Computed values

[r2SCAN+rVV10] AlSb(110) covered by AgGaS2(101): ideal work of separation (W_sep) = 0.876 J/m^2, smallest cross-interface atomic separation = 2.29 angstrom, interfacial dipole energy = 0.166 eV
[r2SCAN+rVV10 with HSE06 band edges] Pnma CaSnO3(100) on I-42d CuInS2(110): valence-band offset (film minus the substrate) = -2.48 eV, conduction-band offset (film minus the substrate) = 0.539 eV
[revPBE] rubidium terbium selenide (RbTbSe2) (R-3m): ΔH_f = -1.7 eV/atom
[PBEsol] sodium antimony disulfide (NaSbS2) (C2/c): ΔH_f = -0.7 eV/atom
[HSE06] amorphous AlN, As on Al's site, mean over sites (remark: this method failed its lab check in oxides; a learned potential made the glass): effective correlation energy U_eff at q = +1 = -0.40 eV, effective correlation energy U_eff at q = 0 = 2.09 eV
[r2SCAN + spin-orbit coupling] Fe2Ni7Zn2 (P-1): magnetocrystalline anisotropy constant = 0.21 MJ/m³, μ₀H_a = 0.57 T, magnetic hardness parameter = 0.56, theoretical limit of the magnetic energy product (BH)_max = 164 kJ/m³, total spin magnetisation (μ₀M_spin) = 0.91 T
[r²SCAN] NiZnGe (I4/mmm): imaginary part of the dielectric constant due to interband transitions at 0.5 eV = 47, imaginary part of the dielectric constant due to interband transitions at 0.75 eV = 25, imaginary part of the dielectric constant due to interband transitions at 1 eV = 18, imaginary part of the dielectric constant due to interband transitions at 1.25 eV = 16, imaginary part of the dielectric constant due to interband transitions at 1.5 eV = 23, imaginary part of the dielectric constant due to interband transitions at 2 eV = 18
[r²SCAN] intermetallic W3Rh5 (Cmmm): R(450 nm) = 65 %, R(550 nm) = 67 %, R(633 nm) = 67 %, R(650 nm) = 67 %
[r²SCAN] titanium germanide (Ti2Ge) (P63/mmc): imaginary part of the dielectric constant due to interband transitions at 3 eV = 14, imaginary part of the dielectric constant due to interband transitions at 5 eV = 13
[PET-OMat-S (machine-learned potential)] palladium tin selenide (PdSnSe4) (P2/m) (remark: doubtful: it includes the strain energy of another functional's geometry): ΔH_f = -0.3 eV/atom
[r²SCAN] intermetallic ZrNbWPd (Immm), uniaxial strain ∥ [010]: -2%: lowest zone-center optical phonon frequency (negative if imaginary) = 60.95 cm^-1
[r²SCAN] β-germanium nitride: zz component of the Ge electric-field-gradient tensor in its principal axis system = 2.61 ×10²¹ V/m², Ge quadrupolar asymmetry parameter η_Q = 0.48, magnitude of C_Q(Ge) = 12.4 MHz, highest ν_NQR(Ge) = 2.03 MHz
[M06-SX] SrNb2Se6 (P-31m): photon energy at which the absorption coefficient reaches 10 μm⁻¹ = 1.634 eV, reflectivity R(λ = 589 nm) = 45.22 %, real refractive index (589 nm) = 3.790, extinction coefficient k at 589 nm = 2.174, real refractive index (193 nm) = 1.624, extinction coefficient k at 193 nm = 1.489
[r²SCAN] Zr5GaBi (Pm) (remark: the magnetic order is undecided): magnetic moment per atom = 0.0 Bohr magnetons per atom
[r2SCAN+U] CrAl3Ca4SiBO14 (P1): mean combined spin moment of each Cr atom and the polarization it induces = 2 μB
[PBEsol] Ca4SeS2Te (Pmmm) (remark: without LO-TO splitting): top zone-centre optical mode = 265 cm^-1
[r²SCAN] OsPS (P21/c): average volume per atom = 15 Å³/atom
[r²SCAN] sodium ytterbium fluoride (Na3YbF7) (Cm): minimum Yb–F interatomic distance = 2.10 angstrom, minimum Na–F interatomic distance = 2.26 angstrom
[r2SCAN with HSE06 band edges] beta-gallium(III) oxide (C2/m), C-for-O substitution, most favourable growth environment for this defect, position 4i, (x, y, z) = (0.5, 0, 0.76) (remark: further charges may be stable): defect formation energy with E_F halfway between the VBM and CBM = 3.52 eV
[r²SCAN] Zr4NbTe4 (I4/m), (100) surface, ending in Te over Zr: work function φ = 3.5 eV
[r²SCAN] Li2NiP2 (P4/mbm): zz component of the Li electric-field-gradient tensor in its principal axis system = -0.02 ×10²¹ V/m², zz component of the Ni electric-field-gradient tensor in its principal axis system = -8.14 ×10²¹ V/m², Ni quadrupolar asymmetry parameter η_Q = 0.00, magnitude of C_Q(Ni) = 31.9 MHz, highest ν_NQR(Ni) = 16.0 MHz, zz component of the P electric-field-gradient tensor in its principal axis system = 6.98 ×10²¹ V/m²
[r²SCAN] intermetallic La3Pd4Al7 (C2/m): ε′(633 nm) = -8.1, imaginary permittivity ε″ at 633 nm = 20
[r2SCAN+rVV10] 4H SiC(11-20) covered by Os(10-11) (remark: this method failed a lab check: work of separation): ideal work of separation (W_sep) = 4.33 J/m^2
[r²SCAN] strontium gold fluoride (Sr2AuF6) (Cmce): centroid of the Sr-projected phonon DOS = 145 cm^-1, centroid of the Au-projected phonon DOS = 109 cm^-1, centroid of the F-projected phonon DOS = 251 cm^-1